Task: estimate the PET-OMAD-S (machine-learned potential) result for HgBiAs (R3m).
Answer: volume of the unit cell (hexagonal axes) 245.6 Å³ and number of formula units Z 3

Task: estimate the PET-OMAD-S (machine-learned potential) result for Ni$_{3}$Tl$_{2}$S$_{2}$ (R-3m).
Answer: volume of the unit cell (hexagonal axes, Z = 3) 348.2 Å³ and volume per atom 16.58 Å³

Task: estimate the optPBE-vdW result for PtAu2Zn3 (P4/mmm).
Answer: volume of the unit cell 95.68 Å³, number of formula units Z 1 and volume per atom 15.95 Å³

Q: What does r2SCAN meta-GGA give for CsRb$_{2}$AuC$_{4}$N$_{4}$ (Cc)?
A: The volume of the unit cell (Z = 4) is 1123 Å³.

Q: What does rev-vdW-DF2 give for InScN$_{2}$ (R3m)?
A: The volume of the unit cell (hexagonal axes) is 366.6 Å³ and the number of formula units Z is 6.

Task: estimate the r2SCAN meta-GGA result for TaIr$_{2}$ (Cmcm).
Answer: volume of the unit cell (12 atoms) 184.5 Å³ and volume per atom 15.38 Å³

Q: What does r2SCAN meta-GGA give for ReB$_{3}$ (P-6m2)?
A: The volume of the unit cell (4 atoms) is 33.60 Å³.

Task: estimate the HSE06 hybrid DFT result for Pd$_{3}$Se$_{4}$ (C2/m).
Answer: volume of the unit cell 272.5 Å³ and number of formula units Z 2

Q: What does r2SCAN meta-GGA give for LiCeIrH$_{6}$ (F-43m)?
A: The volume of the unit cell is 372.6 Å³ and the number of atoms in the cell is 36.

Q: What does DFT (PBE) give for cubic spinel CdIn$_{2}$O$_{4}$?
A: The volume of the unit cell is 812.6 Å³ and the number of atoms in the cell is 56.

Task: estimate the DFT (PBEsol) result for Zr$_{3}$In$_{2}$Ga (P4/mmm).
Answer: volume of the unit cell 121.4 Å³ and number of formula units Z 1

Q: What does r2SCAN+rVV10 give for Y5CuBi3 (P-62m)?
A: The volume of the unit cell is 475.9 Å³ and the number of atoms in the cell is 18.

Task: estimate the DFT (PBEsol) result for BaZrO$_{3}$ (I4/mcm).
Answer: volume of the unit cell 291.5 Å³ and number of atoms in the cell 20

Q: What does r2SCAN meta-GGA give for Sc3Ru3Ge2Si (P-62m)?
A: The volume of the unit cell (Z = 1) is 141.8 Å³.

Task: estimate the DFT (PBEsol) result for AgIn (C2/m).
Answer: volume of the unit cell 80.31 Å³ and number of formula units Z 2

Task: estimate the M06-SX result for CdZn$_{2}$S$_{2}$Se (R3m).
Answer: volume of the unit cell (hexagonal axes, 18 atoms) 402.5 Å³

Task: estimate the r2SCAN+rVV10 result for Pr$_{2}$TiO$_{5}$ (Pnma).
Answer: volume of the unit cell 481.6 Å³, number of formula units Z 4 and volume per atom 15.05 Å³

Task: estimate the HSE06 hybrid DFT result for AlIn$_{3}$AsSb$_{3}$ (Cm).
Answer: volume of the unit cell 507.9 Å³ and number of atoms in the cell 16

Task: estimate the r2SCAN+rVV10 result for RbLiCdSe2 (I-4m2).
Answer: volume of the unit cell 263.7 Å³, number of formula units Z 2 and volume per atom 26.37 Å³

Q: What does optB88-vdW give for Cd$_{4}$SSe$_{2}$Te (Pmm2)?
A: The volume of the unit cell (8 atoms) is 241.6 Å³.

Task: estimate the DFT (PBEsol) result for PbSrHfZrO$_{6}$ (F-43m).
Answer: volume of the unit cell (40 atoms) 561.3 Å³

Task: estimate the HSE06 hybrid DFT result for BaLa2Se4 (I-42d).
Answer: volume of the unit cell 796.9 Å³ and number of atoms in the cell 28

Task: estimate the PET-MAD-S 1.6 (machine-learned potential) result for Au$_{3}$Sn$_{2}$Bi$_{2}$ (C2/m).
Answer: volume of the unit cell (Z = 2) 359.7 Å³ and volume per atom 25.69 Å³

Task: estimate the DFT-LDA result for cubic LiNbO$_{3}$.
Answer: volume of the unit cell 59.79 Å³ and number of atoms in the cell 5